Calculated properties

| Compound | Symmetry | Theory | Result |
|---|---|---|---|
| orthorhombic Ca5ScMg6 | No. 71 | r2SCAN | principal EFG component Vzz at the Sc site 0.53 ×10²¹ V/m²; EFG asymmetry parameter η at the Sc site 0.84; Sc NQCC (absolute value) 2.84 MHz; position of the highest-frequency peak in the scandium NQR spectrum 0.563 MHz |
| hexagonal SrInSn | No. 187 | r2SCAN | principal EFG component Vzz at the Sr site 1.69 ×10²¹ V/m²; EFG asymmetry parameter η at the Sr site 0.00; Sr NQCC (absolute value) 12.5 MHz; position of the highest-frequency peak in the strontium NQR spectrum 2.08 MHz; principal EFG component Vzz at the In site -1.37 ×10²¹ V/m²; EFG asymmetry parameter η at the In site 0.00 |
| orthorhombic C8H5NO4 | No. 33 | r2SCAN+rVV10 | principal EFG component Vzz at the N site -2.55 ×10²¹ V/m²; EFG asymmetry parameter η at the N site 0.07; N NQCC (absolute value) 1.26 MHz; position of the highest-frequency peak in the nitrogen NQR spectrum 0.967 MHz |
| tetragonal Ba2SrZr2O7 | No. 139 | r2SCAN | principal EFG component Vzz at the Ba site -7.53 ×10²¹ V/m²; EFG asymmetry parameter η at the Ba site 0.00; Ba NQCC (absolute value) 43.0 MHz; position of the highest-frequency peak in the barium NQR spectrum 21.5 MHz; principal EFG component Vzz at the Sr site 0.60 ×10²¹ V/m²; EFG asymmetry parameter η at the Sr site 0.00 |
| orthorhombic RbGdAgTe3 | No. 63 | r2SCAN+rVV10 | principal EFG component Vzz at the Gd site -5.35 ×10²¹ V/m²; EFG asymmetry parameter η at the Gd site 0.90; Gd NQCC (absolute value) 164 MHz; position of the highest-frequency peak in the gadolinium NQR spectrum 92.6 MHz |
| Cs6Ti2O7 | P21/c | r2SCAN | principal EFG component Vzz at the Ti site 2.60 ×10²¹ V/m²; EFG asymmetry parameter η at the Ti site 0.33; Ti NQCC (absolute value) 15.5 MHz; position of the highest-frequency peak in the titanium NQR spectrum 3.29 MHz |
| TiMnP | Pnma | r2SCAN | principal EFG component Vzz at the Ti site -1.40 ×10²¹ V/m²; EFG asymmetry parameter η at the Ti site 0.21; Ti NQCC (absolute value) 8.38 MHz; position of the highest-frequency peak in the titanium NQR spectrum 1.79 MHz; principal EFG component Vzz at the Mn site -1.76 ×10²¹ V/m²; EFG asymmetry parameter η at the Mn site 0.70 |
| Ni(C2H8N2)(C2O4) | C2/m | r2SCAN+rVV10 | principal EFG component Vzz at the N site -6.56 ×10²¹ V/m²; EFG asymmetry parameter η at the N site 0.32; N NQCC (absolute value) 3.24 MHz; position of the highest-frequency peak in the nitrogen NQR spectrum 2.69 MHz; principal EFG component Vzz at the Ni site -5.46 ×10²¹ V/m²; EFG asymmetry parameter η at the Ni site 0.02 |
| orthorhombic Fe2CoNi5 | No. 55 | r2SCAN | principal EFG component Vzz at the Fe site 0.63 ×10²¹ V/m²; EFG asymmetry parameter η at the Fe site 0.07; principal EFG component Vzz at the Co site -0.82 ×10²¹ V/m²; EFG asymmetry parameter η at the Co site 0.02; Co NQCC (absolute value) 8.37 MHz; position of the highest-frequency peak in the cobalt NQR spectrum 1.79 MHz |
| monoclinic Ca7Ge2NbN9 | No. 11 | r2SCAN | principal EFG component Vzz at the Nb site 12.8 ×10²¹ V/m²; EFG asymmetry parameter η at the Nb site 0.31; Nb NQCC (absolute value) 98.7 MHz; position of the highest-frequency peak in the niobium NQR spectrum 16.3 MHz |
| CsReCl2F6 | P21/c | r2SCAN | principal EFG component Vzz at the Cs site -6.71 ×10²¹ V/m²; EFG asymmetry parameter η at the Cs site 0.63; Cs NQCC (absolute value) 0.556 MHz; position of the highest-frequency peak in the cesium NQR spectrum 0.114 MHz; principal EFG component Vzz at the Re site -30.5 ×10²¹ V/m²; EFG asymmetry parameter η at the Re site 0.29 |
| rhombohedral Tl3Sc3PaS8 | No. 166 | r2SCAN+rVV10 | principal EFG component Vzz at the Tl site -7.72 ×10²¹ V/m²; EFG asymmetry parameter η at the Tl site 0.37; principal EFG component Vzz at the Sc site 0.47 ×10²¹ V/m²; EFG asymmetry parameter η at the Sc site 0.81; Sc NQCC (absolute value) 2.48 MHz; position of the highest-frequency peak in the scandium NQR spectrum 0.495 MHz |
| tetragonal CaZn6Si2 | No. 123 | r2SCAN | principal EFG component Vzz at the Ca site 1.09 ×10²¹ V/m²; EFG asymmetry parameter η at the Ca site 0.00; Ca NQCC (absolute value) 1.08 MHz; position of the highest-frequency peak in the calcium NQR spectrum 0.231 MHz; principal EFG component Vzz at the Si site 2.58 ×10²¹ V/m²; EFG asymmetry parameter η at the Si site 0.00 |
| hexagonal Na2CdSn | No. 194 | r2SCAN | principal EFG component Vzz at the Na site -0.20 ×10²¹ V/m²; EFG asymmetry parameter η at the Na site 0.00; Na NQCC (absolute value) 0.512 MHz; position of the highest-frequency peak in the sodium NQR spectrum 0.256 MHz; principal EFG component Vzz at the Cd site 18.2 ×10²¹ V/m²; EFG asymmetry parameter η at the Cd site 0.00 |
| triclinic RbCrCl3 | No. 2 | r2SCAN+U+rVV10 | principal EFG component Vzz at the Rb site 2.81 ×10²¹ V/m²; EFG asymmetry parameter η at the Rb site 0.47; Rb NQCC (absolute value) 9.06 MHz; position of the highest-frequency peak in the rubidium NQR spectrum 4.69 MHz |
| C12H30N2O14 | P-1 | r2SCAN+rVV10 | principal EFG component Vzz at the N site 1.74 ×10²¹ V/m²; EFG asymmetry parameter η at the N site 0.06; N NQCC (absolute value) 0.858 MHz; position of the highest-frequency peak in the nitrogen NQR spectrum 0.657 MHz |
| monoclinic C12H10CdCl2N2O6 | No. 14 | r2SCAN+rVV10 | principal EFG component Vzz at the N site -7.40 ×10²¹ V/m²; EFG asymmetry parameter η at the N site 0.22; N NQCC (absolute value) 3.66 MHz; position of the highest-frequency peak in the nitrogen NQR spectrum 2.94 MHz; principal EFG component Vzz at the Cd site 4.14 ×10²¹ V/m²; EFG asymmetry parameter η at the Cd site 0.57 |
| orthorhombic La2Mg4CoPt | No. 38 | r2SCAN | principal EFG component Vzz at the Co site -4.69 ×10²¹ V/m²; Co NQCC (absolute value) 47.7 MHz; position of the highest-frequency peak in the cobalt NQR spectrum 10.1 MHz |
| rhombohedral In3O3(PO4) | No. 160 | r2SCAN | principal EFG component Vzz at the In site -14.3 ×10²¹ V/m²; EFG asymmetry parameter η at the In site 0.46; In NQCC (absolute value) 267 MHz; position of the highest-frequency peak in the indium NQR spectrum 43.7 MHz; principal EFG component Vzz at the P site 1.44 ×10²¹ V/m²; EFG asymmetry parameter η at the P site 0.00 |
| CIPS (copper indium thiophosphate) | - | r2SCAN+rVV10 | principal EFG component Vzz at the Cu site 5.42 ×10²¹ V/m²; EFG asymmetry parameter η at the Cu site 0.03; Cu NQCC (absolute value) 28.8 MHz; position of the highest-frequency peak in the copper NQR spectrum 14.4 MHz; principal EFG component Vzz at the In site -0.97 ×10²¹ V/m²; EFG asymmetry parameter η at the In site 0.77 |
| monoclinic Rb2Hg2CdSe4 | No. 12 | r2SCAN+rVV10 | principal EFG component Vzz at the Rb site 1.69 ×10²¹ V/m²; EFG asymmetry parameter η at the Rb site 0.50; Rb NQCC (absolute value) 5.46 MHz; position of the highest-frequency peak in the rubidium NQR spectrum 2.84 MHz; principal EFG component Vzz at the Cd site 19.5 ×10²¹ V/m²; EFG asymmetry parameter η at the Cd site 0.12 |
| orthorhombic barium monoaluminate (BaAl2O4) | No. 62 | r2SCAN | principal EFG component Vzz at the Ba site 30.1 ×10²¹ V/m²; EFG asymmetry parameter η at the Ba site 0.89; Ba NQCC (absolute value) 172 MHz; position of the highest-frequency peak in the barium NQR spectrum 96.5 MHz |
| monoclinic Ga2AlVO6 | No. 15 | r2SCAN+U | principal EFG component Vzz at the Ga site -4.07 ×10²¹ V/m²; EFG asymmetry parameter η at the Ga site 0.29; Ga NQCC (absolute value) 16.8 MHz; position of the highest-frequency peak in the gallium NQR spectrum 8.53 MHz; principal EFG component Vzz at the Al site -0.93 ×10²¹ V/m²; EFG asymmetry parameter η at the Al site 0.56 |
| monoclinic manganic phosphate (MnPO4) | No. 15 | r2SCAN+U | principal EFG component Vzz at the Mn site -1.99 ×10²¹ V/m²; EFG asymmetry parameter η at the Mn site 0.25; Mn NQCC (absolute value) 15.9 MHz; position of the highest-frequency peak in the manganese NQR spectrum 4.71 MHz; principal EFG component Vzz at the P site 0.41 ×10²¹ V/m²; EFG asymmetry parameter η at the P site 0.59 |
| orthorhombic TlP4N7 | No. 31 | r2SCAN | principal EFG component Vzz at the Tl site -5.07 ×10²¹ V/m²; EFG asymmetry parameter η at the Tl site 0.16 |
| KUS3 | Pm-3m | r2SCAN+rVV10 | principal EFG component Vzz at the K site 0.00 ×10²¹ V/m²; principal EFG component Vzz at the U site 0.00 ×10²¹ V/m²; principal EFG component Vzz at the S site -0.143 ×10²¹ V/m²; EFG asymmetry parameter η at the S site 0.00; S NQCC (absolute value) 0.240 MHz; position of the highest-frequency peak in the sulfur NQR spectrum 0.120 MHz |
| Y2ScVO6 | R3 | r2SCAN+U | principal EFG component Vzz at the Sc site 1.13 ×10²¹ V/m²; EFG asymmetry parameter η at the Sc site 0.00; Sc NQCC (absolute value) 6.00 MHz; position of the highest-frequency peak in the scandium NQR spectrum 1.29 MHz; principal EFG component Vzz at the V site 8.37 ×10²¹ V/m²; EFG asymmetry parameter η at the V site 0.01 |
| Y6Rh5Ag | Immm | r2SCAN | principal EFG component Vzz at the Ag site -0.61 ×10²¹ V/m²; EFG asymmetry parameter η at the Ag site 0.19 |
| monoclinic Fe4RhIr | No. 12 | r2SCAN | principal EFG component Vzz at the Rh site 1.35 ×10²¹ V/m² |
| hexagonal Sc4SiC2Bi | No. 187 | r2SCAN | principal EFG component Vzz at the Si site -9.39 ×10²¹ V/m²; EFG asymmetry parameter η at the Si site 0.00; principal EFG component Vzz at the C site 0.50 ×10²¹ V/m²; EFG asymmetry parameter η at the C site 0.00; principal EFG component Vzz at the Bi site -82.8 ×10²¹ V/m²; EFG asymmetry parameter η at the Bi site 0.00 |
| monoclinic KLi3Fe(C2O4)3 | No. 15 | r2SCAN+U | principal EFG component Vzz at the K site 1.07 ×10²¹ V/m²; EFG asymmetry parameter η at the K site 0.07; K NQCC (absolute value) 1.56 MHz; position of the highest-frequency peak in the potassium NQR spectrum 0.779 MHz; principal EFG component Vzz at the Fe site 18.0 ×10²¹ V/m²; EFG asymmetry parameter η at the Fe site 0.62 |
| orthorhombic W2Ir5Pd | No. 38 | r2SCAN | principal EFG component Vzz at the Pd site 1.46 ×10²¹ V/m²; EFG asymmetry parameter η at the Pd site 0.45; Pd NQCC (absolute value) 23.3 MHz; position of the highest-frequency peak in the palladium NQR spectrum 6.74 MHz |